First-principles data

| formula | space group | method | remark | result |
|---|---|---|---|---|
| tetragonal Ca2RhGa7 | P-4m2, No. 115 | r²SCAN | - | hull distance 72 meV per atom; cohesive energy 3.44 eV/atom; DOS at the Fermi level 0.36 per eV per atom; Sommerfeld constant without mass enhancement 8.6 mJ/(mol K²); mass density 5.89 g/cc |
| orthorhombic Ca3Ir2Ga3 | Pnma, No. 62 | r²SCAN | - | hull distance 0.0 meV per atom; cohesive energy 4.32 eV/atom; DOS at the Fermi level 0.45 per eV per atom; Sommerfeld constant without mass enhancement 8.56 mJ/(mol K²); mass density 6.82 g/cc; ΔEf with SOC -0.689 eV/atom |
| tetragonal ZrVGe | I4/mmm, No. 139 | PBEsol+DMFT | - | γ 5.082 mJ/(mol K²) |
| a-Ta0.59Al0.28Bi0.13O2.09 | - | r2SCAN+rVV10 | a learned potential made the glass | S_vib at room temperature 2.39 k_B per atom; vibrational zero-point energy 74.0 meV per atom |